DFT results

| Formula | Symmetry | System | Method | Mean transverse strain [%] |
|---|---|---|---|---|
| Mo₂Ta₂CN₃ | P3m1 | uniaxial [0001] strain of +1% | r2SCAN meta-GGA | -0.239 |
| CsRbLa2O4 | P-6m2 | -2% uniaxial strain along [1-100] | HSE06 hybrid DFT | 0.543 |